| Compound | Space group | Case | Method | Remark | Result |
|---|---|---|---|---|---|
| ErSCl | Pmmn | free holes | r2SCAN + spin-orbit coupling | - | Seebeck coefficient (1e+18 cm⁻³ doping, 600 K) 624 μV K⁻¹; Seebeck coefficient (1e+19 cm⁻³ doping, 600 K) 427 μV K⁻¹; Seebeck coefficient (1e+20 cm⁻³ doping, 600 K) 236 μV K⁻¹; Seebeck coefficient (1e+21 cm⁻³ doping, 600 K) 91 μV K⁻¹ |
| YAl7N8 (yttrium aluminum nitride) | Cm | n-type carriers | HSE06 + spin-orbit coupling | - | Seebeck coefficient (1e+18 cm⁻³ doping, 600 K) -427 μV K⁻¹; Seebeck coefficient (1e+19 cm⁻³ doping, 600 K) -235 μV K⁻¹; Seebeck coefficient (1e+20 cm⁻³ doping, 600 K) -82 μV K⁻¹ |
| Rb2C6O4Br2·2H2O | P2_1/c | n-type carriers | HSE06 + spin-orbit coupling | The electrons are so heavy that they may hop rather than move in bands, which the calculation assumes | Seebeck coefficient (1e+18 cm⁻³ doping, 600 K) -763 μV K⁻¹; Seebeck coefficient (1e+19 cm⁻³ doping, 600 K) -564 μV K⁻¹; Seebeck coefficient (1e+20 cm⁻³ doping, 600 K) -365 μV K⁻¹; Seebeck coefficient (1e+21 cm⁻³ doping, 600 K) -156 μV K⁻¹ |
| Zn2SnF6 (zinc tin fluoride) | P-31m | n-type carriers | HSE06 + spin-orbit coupling | - | Seebeck coefficient (1e+18 cm⁻³ doping, 600 K) -509 μV K⁻¹; Seebeck coefficient (1e+19 cm⁻³ doping, 600 K) -313 μV K⁻¹; Seebeck coefficient (1e+20 cm⁻³ doping, 600 K) -136 μV K⁻¹; Seebeck coefficient (1e+21 cm⁻³ doping, 600 K) -62 μV K⁻¹ |
| LuBiO4 | P21/c | electrons | HSE06 + spin-orbit coupling | - | Seebeck coefficient (1e+18 cm⁻³ doping, 600 K) -463 μV K⁻¹; Seebeck coefficient (1e+19 cm⁻³ doping, 600 K) -269 μV K⁻¹; Seebeck coefficient (1e+20 cm⁻³ doping, 600 K) -106 μV K⁻¹ |
| BaBr2O6 | C2/c | n-type carriers | HSE06 + spin-orbit coupling | - | Seebeck coefficient (1e+18 cm⁻³ doping, 600 K) -716 μV K⁻¹; Seebeck coefficient (1e+19 cm⁻³ doping, 600 K) -518 μV K⁻¹; Seebeck coefficient (1e+20 cm⁻³ doping, 600 K) -319 μV K⁻¹; Seebeck coefficient (1e+21 cm⁻³ doping, 600 K) -124 μV K⁻¹ |
| CdSnF6 | R-3 | holes | r2SCAN + spin-orbit coupling | - | Seebeck coefficient (1e+18 cm⁻³ doping, 600 K) 880 μV K⁻¹; Seebeck coefficient (1e+19 cm⁻³ doping, 600 K) 681 μV K⁻¹; Seebeck coefficient (1e+20 cm⁻³ doping, 600 K) 483 μV K⁻¹; Seebeck coefficient (1e+21 cm⁻³ doping, 600 K) 284 μV K⁻¹ |
| SnZn2SiN4 | Pmn2_1 | free holes | HSE06 + spin-orbit coupling | - | Seebeck coefficient (1e+18 cm⁻³ doping, 600 K) 701 μV K⁻¹; Seebeck coefficient (1e+19 cm⁻³ doping, 600 K) 503 μV K⁻¹; Seebeck coefficient (1e+20 cm⁻³ doping, 600 K) 307 μV K⁻¹; Seebeck coefficient (1e+21 cm⁻³ doping, 600 K) 126 μV K⁻¹ |